Formula & Space group & System & Functional & Result \\
\hline
rhombohedral K₃Ho₃PaS₈ & #166 & - & r2SCAN+rVV10 & Ho–S nearest-neighbor distance 2.73 Å; Pa–S nearest-neighbor distance 2.74 Å; K–S nearest-neighbor distance 3.18 Å \\
monoclinic Pd₄PtBi₂ & #12 & - & r2SCAN meta-GGA & theoretical band-gap energy (incl. SOC) 0.00 eV \\
monoclinic Ca₂AlTiO₆ & #14 & - & r2SCAN meta-GGA & average Bader charge of Ca 1.62 e; average Bader charge of Al 2.60 e; average Bader charge of Ti 2.34 e; average Bader charge of O -1.36 e \\
tetragonal Ba₂MoO₄ & #139 & - & PBEsol+DMFT & maximum dynamically screened moment of a d shell in the paramagnetic state 1.024 Bohr magnetons; maximum equal-time d-shell moment 1.917 Bohr magnetons; mass enhancement m*/m 2.217 \\
monoclinic NbWS₂Se₂ & #8 & neutral S(Se) center (site 1 of 4), simulation box of 24 atoms & r2SCAN+D3(BJ) & average outward breathing displacement of the defect's nearest neighbours -0.036 Å; maximum host-atom displacement Δr_max 0.041 Å \\
monoclinic CuMgPuSe₃ & #11 & - & r2SCAN meta-GGA & theoretical minimum direct band gap 0.31 eV; theoretical band-gap energy (incl. SOC) 0.31 eV \\
tetragonal Pd₆Au₂CdAg₃ & #107 & - & SevenNet-0 (machine-learned potential) & wavenumber of the lowest-lying optical phonon at the Brillouin zone centre (negative if imaginary) 52.07 cm-1 \\
monoclinic NiCuSi & #11 & - & r2SCAN meta-GGA & magnitude of CQ(Cu) 14.8 MHz; max. NQR freq. (Cu) 7.38 MHz; electric field gradient Vzz at Si -2.61 ×10²¹ V/m²; asymmetry parameter of the electric field gradient at Si 0.52 \\